Computed values

| Compound | Symmetry | System | experiment | Functional | Calculated band gap [eV] |
|---|---|---|---|---|---|
| Sc2CoIn | P4/mmm | -1% biaxial strain in the (100) plane | - | HSE06 | 0.00 |
| CoAt2 | I-42d | - | - | HSE06 | 2.77 |
| Na2Ga2S3Se | R3m | - | - | r²SCAN+D3(BJ) | 0.00 |
| Ba3 Si2 Zn1 | P2_1/c | - | - | HSE06 | 0.80 |
| YbTaH7 | P21/m | - | - | HSE06 | 1.15 |
| Fe1 In1 Rh1 Ti1 | F-43m | - | - | HSE06 | 0.00 |
| Ba4 Br2 Cl1 P1 | P2/m | - | - | HSE06 | 0.00 |
| Ba2 H1 N1 | R3m | - | - | WC | 1.41 |
| Ac1 Np1 O5 | Immm | - | - | r²SCAN | 1.25 |
| Ba1 F5 Ga1 | P2_12_12_1 | - | - | HSE06 | 8.49 |
| chalcopyrite AgAlS2 | I-42d | +4.5% shear strain between [110] and [001] | unstrained AgAlS2 (chalcopyrite, I-42d): band gap 3.13 eV | GLLB-SC | 3.72 |
| Al1 La6 Sn1 Zn4 | I4/mmm | - | - | AM05 | 0.00 |
| Ca1 Se2 Sn1 | R-3m | at the lattice parameters of SrSnSe2 | - | HSE06 | 1.56 |
| Be1 Hf1 Te1 | P4/nmm | - | - | r²SCAN | 0.00 |
| As7 Ba2 Pd12 | P-3 | - | - | r²SCAN | 0.00 |
| Cr1 Mg30 Ni1 O32 | P4/mmm | - | - | HSE06 | 2.40 |
| Cs1 Lu1 Te2(11-20) slab | R-3m | t_film = 8.8 Å | - | HSE06 | 2.52 |
| As3 N1 Nb4 | P6_3/mmc | - | - | r²SCAN | 0.00 |
| O3 Pb1 Ru1 | Pnma | pressurized to 6 GPa | - | r²SCAN | 0.00 |
| TiBi2 | I4/mcm | (101) surface, 11.2 Å film | - | HSE06 | 0.00 |
| monoclinic In2Ge2O7 | - | (100) biaxial strain, ε = -3.6% | unstrained In2Ge2O7 (C2/m): band gap 4.43 eV | PBE0-1/3 | 5.58 |
| MgIn2GeN4 | I-4 | - | - | r²SCAN | 1.27 |
| PdAu2 | C2/m | - | - | r²SCAN+SOC | 0.00 |
| B2 N3 Ni2 Sc3 | I4/mmm | - | - | r²SCAN | 0.00 |
| Ca1 Ir1 Pd1 Y1 | F-43m | - | - | r²SCAN | 0.00 |
| C1 Hf6 O2 | P-31m | - | - | LDA | 0.00 |
| PSe | C2/m | - | - | HSE06 | 1.82 |
| Kr | P6_3/mmc | +1% [1-100] uniaxial strain | unstrained Kr (solid): band gap 11.6 eV (between occupied and unoccupied single-particle bands) | HSE06+D3 | 8.64 |
| Li2 O11 Ta4 | R-3c | - | - | r²SCAN | 3.97 |
| Al2 Mg1 O4 | R3m | - | - | r²SCAN | 5.49 |
| C7H7Cl2CuN7 | P-1 | at 3 GPa | - | HSE06+D3(BJ) | 2.78 |
| Y5Al3C4 | P4/mbm | - | - | r²SCAN | 0.00 |